Task: estimate the r²SCAN+rVV10 result for AgSbS (Pnma) (300 K).
Answer: cubic forces at classical thermal displacements percent of harmonic 24, four phonon percent of heat carrying phonons scattering 41 and tunnelling percent of conductivity 23

Task: estimate the r²SCAN+U result for double perovskite CrFeLa2O6 (P21/c) (300 K).
Answer: cubic forces at classical thermal displacements percent of harmonic 14, four phonon percent of heat carrying phonons scattering 6 and tunnelling percent of conductivity 10

Q: What does DFT-r2SCAN give for orthorhombic perovskite MgNaF3 (300 K)?
A: The cubic forces at classical thermal displacements percent of harmonic is 19, the four phonon percent of heat carrying phonons scattering is 21 and the tunnelling percent of conductivity is 21.

Task: estimate the DFT-r2SCAN result for the lanthanum ytterbium sulfide LaYbS3 (Pnma) (600 K).
Answer: cubic forces at classical thermal displacements percent of harmonic 28, four phonon percent of heat carrying phonons scattering 22 and tunnelling percent of conductivity 27

Q: What does r²SCAN+U give for 8H-BaMnO3 (P63/mmc) (at 600 K)?
A: The cubic forces at classical thermal displacements percent of harmonic is 20, the four phonon percent of heat carrying phonons scattering is 15 and the tunnelling percent of conductivity is 27.

Task: estimate the DFT-r2SCAN result for the lanthanum tantalum oxide La3TaO7 (P-1) (300 K).
Answer: cubic forces at classical thermal displacements percent of harmonic 15, four phonon percent of heat carrying phonons scattering 6 and tunnelling percent of conductivity 15

Task: estimate the DFT-r2SCAN result for HgAl2S4 (Fd-3m) (at 300 K).
Answer: cubic forces at classical thermal displacements percent of harmonic 17, four phonon percent of heat carrying phonons scattering 9 and tunnelling percent of conductivity 12

Q: What does DFT-r2SCAN give for NaErSe2 (R-3m) (at 300 K)?
A: The cubic forces at classical thermal displacements percent of harmonic is 21, the four phonon percent of heat carrying phonons scattering is 12 and the tunnelling percent of conductivity is 3.